Computed values

When SnTe3 (space group No. 63) is calculated with vdW-DF-cx (remark: doubtful: it relaxed to a cell whose proportions differ from the given one's by over 8%), the formation energy per atom is -0.12 eV/atom. When PaNbO5 (space group No. 17) is calculated with DFT (r2SCAN), the number of electrons in occupied 2p states per O atom is 4.7 and the occupied O 2p band center relative to the valence band maximum is -2.24 eV. When Ca6InN5 (space group No. 193) is calculated with DFT (r2SCAN) (remark: has imaginary modes), the phonon ω_min (imaginary modes negative) is -75 cm^-1 and the maximum phonon frequency is 715 cm^-1. When Cr(BF4)Cl (space group No. 12) is calculated with r²SCAN+U+rVV10, the average QTAIM atomic volume of Cr is 12.3 Å³, the average QTAIM atomic volume of B is 1.0 Å³, the average QTAIM atomic volume of Cl is 29.8 Å³ and the average QTAIM atomic volume of F is 14.6 Å³. We ran r²SCAN+D3(BJ)-ATM on the Sc3Zr (0001) surface (space group No. 194) (d_slab = 5.1 Å) and found that its WF is 3.76 eV. When Sr4Nb25O40 (space group No. 10) is calculated with r²SCAN, from the optical spectrum, the conduction-electron plasma energy is 1.91 eV. We ran DFT (r2SCAN) on NbVW14 (space group No. 65) and found that its bare plasma frequency ω_pl is 6.66 eV, its v_F,rms is 8.64 ×10⁵ m/s, its ρλ is 10.3 ×10⁻¹⁶ Ω m², its minimum plasma frequency is 6.54 eV, its largest principal plasma frequency is 6.73 eV and its ρ × λ (best axis) is 10.0 ×10⁻¹⁶ Ω m². We ran hybrid DFT (HSE06) on K3VO3S (space group No. 11) and found that its theoretical minimum direct energy gap is 4.38 eV and its theoretical E_gap with SO coupling is 4.34 eV. We ran DFT (r2SCAN) on YRhSb2 (space group P4/nmm) and found that its electronic density of states at the Fermi level N(E_F) is 0.54 per eV per atom. When AgGaTeS (space group No. 9) is calculated with derived from AMSET without the carriers' screening of phonons (r²SCAN's bands fitted to HSE06's, with spin-orbit coupling), and from the phonons' Boltzmann equation (r²SCAN+rVV10), the peak p-type ZT at 600 K with the lattice thermal conductivity scaled from 300 K is 0.52. When the La2IrPdAs2O2 (102) surface (space group No. 115) (top layer PdO, then As and, on the other side, top layer IrO, then As) is calculated with DFT (r2SCAN), the average surface formation energy is 0.70 J/m² and the mean surface stress (f_xx + f_yy)/2 (tension positive) is 1.0 N/m. When CuAu-ordered Ga2SbAs is calculated with HSE06 + SOC, the thermoelectric power of the undoped crystal at 300 K with density-of-states scattering is -774 μV K⁻¹, the thermoelectric power of the undoped crystal at 600 K with density-of-states scattering is -390 μV K⁻¹ and the thermoelectric power of the undoped crystal at 900 K with density-of-states scattering is -262 μV K⁻¹. We ran DFT (PBEsol) on V3Cr3Sn2 (space group No. 148) (2/2 superlattice) and found that its D(E) averaged from about 0.4 eV below to about 0.4 eV above E_F is 0.743 states/eV per atom. We ran HISS on Sr3MnN3 (space group P63/m) and found that its magnetic moment is 0.29 μB/atom. We ran DFT (r2SCAN) on MnAl3N4 (space group No. 156) and found that its shear modulus is 95 GPa and its elastic modulus is 246 GPa. We ran HSE06 + SOC on mobile holes (h⁺) in Bi3O3S (space group No. 148) and found that its peak relaxation-time-normalized power factor at 300 K is 2.2 ×10¹⁰ W/(m K² s), its peak relaxation-time-normalized power factor at 600 K is 2.0 ×10¹⁰ W/(m K² s) and its peak relaxation-time-normalized power factor at 900 K is 0.93 ×10¹⁰ W/(m K² s). We ran N12 on the (11-20) surface of PtCu3 (space group R-3m) (6.6 Å film) and found that its WF is 4.27 eV. We ran hybrid DFT (HSE06) on La11V4O26 (space group P-1) and found that its max. abs. magnetic moment per V atom (within atomic spheres) is 0.38 Bohr magnetons. We ran optB88-vdW on Na2N3Br (space group No. 127) (remark: doubtful) and found that its directional harmonic mean hole mass ⟨1/m_h*⟩⁻¹ is 1.290 mₑ. When CeEuAgTe3 (space group No. 63) is calculated with r²SCAN+rVV10, the formation energy per atom is -1.41 eV/atom. We ran r²SCAN with HSE06 band edges on interstitial Sc in KScO2 (space group R-3m) (remark: further charges may be stable) and found that its zero-phonon line for hole capture in charge state +1 is 3.60 eV, its Franck–Condon relaxation energy on hole trapping by the +1 charge state is 0.91 eV, its mean phonon energy ħω for hole capture at q = +1 is 52 meV, its classical activation energy for non-radiative capture of a hole by the defect with charge +1 is 2.01 eV, its luminescence peak if a centre of charge +1 captures a hole radiatively is 2.70 eV and its FWHM at 300 K of the luminescence from hole capture by a centre of charge +1 is 0.58 eV. When MnRh3 (space group No. 221) is calculated with DFT (r2SCAN), the electronic density of states at the Fermi level N(E_F) is 1.02 per eV per atom. When C8H5F (space group P21) is calculated with DFT (r2SCAN), the band gap E_g neglecting spin-orbit coupling (r2SCAN) is 3.67 eV. We ran r²SCAN with HSE06 band edges on substitutional aluminum on the magnesium site (Al_Mg) in MgZn2O3 (space group No. 44) and found that its charge-state transition level (1+/0) referenced to the VBM is 3.14 eV and its charge-state transition level (1+/0) under the CBM is 0.06 eV. When Cr3Ni2Rh3 (space group No. 71) is calculated with DFT (r2SCAN), the mean Bader charge on chromium atoms is 0.85 e, the mean Bader charge on nickel atoms is -0.19 e and the mean Bader charge on rhodium atoms is -0.72 e. When PrAgOSe (space group No. 129) is calculated with hybrid DFT (HSE06) (remark: 4f levels left out), the theoretical minimum direct energy gap is 2.08 eV. We ran DFT (r2SCAN) on CuFePtCr2Te4 (space group No. 156) and found that its volume per atom is 24.2 Å³ per atom. We ran DFT (r2SCAN) on P in place of Si at the interface of Pt2Si(001) on Si(001) (1.69×10¹⁴ per cm²) (remark: the contact is strongly strained; an idealized interface; this method failed its lab check) and found that its energy for Si-site substitution in the Pt2Si interior with respect to the main interfacial site is 1.04 eV. When Zn8Te7Se (space group No. 216) is calculated with r²SCAN+rVV10, the magnetic moment is 0.00 μB/atom. When SrIr2Al2 (space group No. 129) is calculated with DFT (r2SCAN), the B_0 is 119 GPa. We ran r²SCAN with HSE06 band edges on an interstitial lithium atom (Li_i) in zinc-blende gallium monoarsenide (space group No. 216) (in the growth limit that most favours this defect) and found that its formation energy in the +1 charge state with the Fermi level at the valence band maximum is -0.14 eV and its formation energy in the 0 charge state with the Fermi level at the valence band maximum is 1.20 eV. When free carriers (electrons) in Rb3PdH5 (space group No. 127) is calculated with HSE06 + SOC, the peak relaxation-time-normalized power factor at 300 K is 21 ×10¹⁰ W/(m K² s), the peak relaxation-time-normalized power factor at 600 K is 41 ×10¹⁰ W/(m K² s) and the peak relaxation-time-normalized power factor at 900 K is 48 ×10¹⁰ W/(m K² s).